* WO(P2O7) (space group C2/m), N on O's site, site 4i at 0.37 0 0.19: r2SCAN+rVV10 with HSE06 band edges ε(+1/0) − Ev 0.79 eV, Ec − ε(+1/0) 2.80 eV, ε(0/-1) − Ev 1.70 eV, Ec − ε(0/-1) 1.89 eV
* RbHgFe2Br8 (space group P-1): r2SCAN+U+rVV10 maximum sphere-projected spin moment 3.88 Bohr magnetons, min E(other magnetic orders) − min E(altermagnetic orders) -5.4 meV per magnetic atom
* CuZnGa4 (space group I4/mcm): DFT (r2SCAN) optical reflectivity R at 450 nm 82 %, optical reflectivity R at 550 nm 79 %, optical reflectivity R at 633 nm 80 %, optical reflectivity R at 650 nm 79 %
* SiN0.8O0.8 on Si: DFT (r2SCAN) (remark: a learned potential made the glass; this method failed its lab check) ρ (insulator) 2.489 g cm⁻³, ε_inf (insulator) 2.884
* BaNb3S6 (space group P6_3/mcm): DFT (r2SCAN) ε″ (interband, 3 eV) 8.0, ε″ (interband, 5 eV) 11
* CdGa4As4Se (space group R3m): DFT (r2SCAN) bulk modulus divided by modulus of rigidity 1.76, longitudinal elastic wave velocity (vl) 4.69 km/s, transverse elastic wave velocity vt 2.67 km/s, mean sound velocity vm 2.97 km/s, Debye temperature θD 307 K, minimal lattice thermal conductivity (k_min) 0.67 W/m·K
* hexagonal NiSe (space group P63/mmc): r2SCAN shifted to the HSE06 gap refractive index in the long-wavelength limit 4.06, ε∞ 16.5, RI at 589 nm 5.69, Δn (long-wavelength limit) 0.009, Δn at 589 nm 0.131, lowest photon energy with direct absorption coefficient α_dir ≥ 1 μm⁻¹ 1.77 eV
* BaAg5Sn2 (space group Immm): DFT (r2SCAN) ε″ (interband, 0.5 eV) 59, ε″ (interband, 0.75 eV) 26, ε″ (interband, 1 eV) 19, ε″ (interband, 1.25 eV) 20, ε″ (interband, 1.5 eV) 20, ε″ (interband, 2 eV) 15
* SrZnPBr (space group R-3m): r2SCAN+rVV10 electron effective mass m* 0.20 m₀
* Mg3BeS4 (space group I-42m): DFT (r2SCAN) volume 20.4 A^3/atom
* Ba3SnTeS4 (space group Cmcm), F(S), Wyck. 8f, x/a = 0, y/b = 0.11, z/c = 0.55: r2SCAN+rVV10 with HSE06 band edges ε(+1/-1) − Ev 1.15 eV, Ec − ε(+1/-1) 1.61 eV
* CsReO4 (space group Pnma): PBE0 total magnetic moment per atom 0.00 μB per atom